Computed values

## AuLa2C2 (C2/c)
r²SCAN results
absorption of a small sphere in water (400 to 700 nm): 26 μm²/μm³
absorption of a small sphere in water (700 to 1350 nm): 8.0 μm²/μm³

## La2Ir3CuSn4 (P-4m2)
r²SCAN results
absorption of a small sphere in water (400 to 700 nm): 22 μm²/μm³
absorption of a small sphere in water (700 to 1350 nm): 7.0 μm²/μm³